Calculated properties

Q: What does r²SCAN give for orthorhombic MoZrGe (Pnma, #62)?
A: The unscreened Drude plasma energy is 3.04 eV, the lowest unscreened intraband plasma energy over electric-field directions is 2.60 eV, the lowest bulk plasmon energy is 19.90 eV, the solar absorptance of an opaque sample is 45 %, the VLT (10 nm film) is 20 % and the bandwidth of hyperbolic dispersion is 0.00 eV.

Q: What does r²SCAN give for tetragonal Ga₃PdIr₂ (P4/mmm, #123)?
A: The unscreened Drude plasma energy is 5.96 eV, the lowest unscreened intraband plasma energy over electric-field directions is 5.57 eV, the lowest bulk plasmon energy is 19.81 eV, the plasmonic FOM (−Re ε/Im ε) at 633 nm is 0.21, the solar absorptance of an opaque sample is 43 % and the VLT (10 nm film) is 34 %.